compound, symmetry, case, theory, remark, result
AgTe3, I4/mmm, -, r2SCAN+rVV10, -, (ρλ)_max (worst transport axis) 30.6 ×10⁻¹⁶ Ω m²
CSe2, Pa-3, -, LAK, -, computed minimum direct band gap 2.704 eV
MgSn3PbSe5, Cm, -, HSE06 hybrid DFT, -, volume 26.6 Å³ per atom
Y5P4Te, Immm, -, r2SCAN meta-GGA, -, 4d-projected local density of states at the Fermi level per eV per yttrium atom 0.30; 3p-projected local density of states at the Fermi level per eV per phosphorus atom 0.052; 5s-projected local density of states at the Fermi level per eV per tellurium atom 0.002; 5p-projected local density of states at the Fermi level per eV per tellurium atom 0.044
film of YPd3 on CdTe(110), -, -, r2SCAN with HSE06 band edges, this method failed its lab check, n-type Schottky barrier height -0.14 eV; p-type Schottky barrier height 1.39 eV
MgZn2As2, P-3m1, mobile electrons, HSE06+SOC, -, Seebeck coefficient α for a doping density of 1e+18/cm³ at 600 K -519 μV K⁻¹; Seebeck coefficient α for a doping density of 1e+19/cm³ at 600 K -334 μV K⁻¹; Seebeck coefficient α for a doping density of 1e+20/cm³ at 600 K -154 μV K⁻¹; Seebeck coefficient α for a doping density of 1e+21/cm³ at 600 K -56 μV K⁻¹
Mg9InSi2, P4/mmm, -, r2SCAN+rVV10, -, electronic DOS in a window of about ±0.4 eV centered on the Fermi energy 0.340 states/eV per atom
AgZnPO4, P21/c, "Zn antisite on the Ag site (ZnAg), in the growth that favours it most", r2SCAN with HSE06 band edges, further charges may be stable, formation energy at the VBM for charge state +1 -0.75 eV; formation energy at the VBM for charge state -1 5.90 eV
KPdF4, Cmcm, -, r2SCAN meta-GGA, -, spacing between the uppermost valence band and the next one of like spin 0.00 eV
Rb2Ni2CoS4, Fmmm, -, r2SCAN meta-GGA, -, magnitude of e²qQ/h at the Ni site 47.0 MHz; highest Ni NQR frequency 24.4 MHz; electric field gradient (EFG) V_zz at cobalt nuclei -12.1 ×10²¹ V/m²; η_Q(Co) 0.57; magnitude of e²qQ/h at the Co site 123 MHz; highest Co NQR frequency 25.5 MHz
C6H8IN3O2, P-1, -, r2SCAN+rVV10, -, formation energy relative to the convex hull 404 meV per atom; atomization energy per atom 4.41 eV atom⁻¹; D_calc 2.22 g/cm^3; heat of formation with spin-orbit effects included -0.089 eV atom⁻¹
Cs2NaGaCl6, P-3m1, -, r2SCAN+rVV10, -, formation energy relative to the convex hull 21 meV per atom; atomization energy per atom 3.34 eV atom⁻¹; D_calc 3.36 g/cm^3
HfNb3S6, P6322, -, r2SCAN meta-GGA, -, Hf-projected spin moment magnitude from a calculation with spin-orbit coupling 0.27 μ_B; net spin moment μ_S from a spin-orbit calculation 0.91 μB per formula unit
CsBe4As3, P4/mmm, -, SevenNet-0 (machine-learned potential), -, volume 19.2 Å³ per atom
Ba2SnSe3F2, Pnma, -, r2SCAN+rVV10, -, lattice vibrational free energy at 50 K 26 meV per atom; lattice vibrational free energy at 100 K 21 meV per atom; lattice vibrational free energy at 200 K -2 meV per atom; lattice vibrational free energy at 298 K -36 meV per atom; lattice vibrational free energy at 600 K -184 meV per atom; lattice vibrational free energy at 1000 K -440 meV per atom
Zr3Mo, P4/mmm, -, r2SCAN meta-GGA, -, electric field gradient (EFG) V_zz at molybdenum nuclei 3.75 ×10²¹ V/m²; η_Q(Mo) 0.00; magnitude of e²qQ/h at the Mo site 2.00 MHz; highest Mo NQR frequency 0.599 MHz
WRh4Zn3, P4/mmm, -, r2SCAN meta-GGA, -, unscreened plasma energy of the conduction electrons 3.42 eV; lowest bare plasma energy over all polarisations 3.20 eV; lowest-energy plasmon 14.44 eV; solar energy absorption of an opaque layer 44 %; visible light transmittance of a 10 nm film 14 %; width of the hyperbolic region 0.00 eV
Ca4Cu3Au, Pmm2, -, r2SCAN meta-GGA, -, C11 58.8 GPa; C12 33.9 GPa; C13 30.9 GPa; C22 72.3 GPa; C23 33.0 GPa; C33 64.0 GPa
Ta2V3Si, P63/mmc, -, "r2SCAN, from the Fermi surface", -, mean plasma frequency 3.45 eV
Sr2Au4GaAl3, P-4m2, -, r2SCAN meta-GGA, -, D(E_F) 0.44 per eV per atom
KTlI2, R-3m, -, r2SCAN+rVV10, -, volume 42.7 Å³ per atom
Gd2Al3Ge4, Cmce, -, r2SCAN meta-GGA, -, spontaneous magnetization 0.95 T; DOS spin polarization at E_F 26 %
CsIn(HPO4)2, P21/c, -, r2SCAN shifted to the HSE06 gap, -, RI at 589 nm (vibration direction 36° from a) 1.62; real part of the refractive index for E ∥ b at 589 nm 1.63; 589 nm refractive index for polarization 40° off the c-axis 1.64
Ba2Pt6SnB, R-3m, -, r2SCAN meta-GGA, -, D(E_F) 0.25 per eV per atom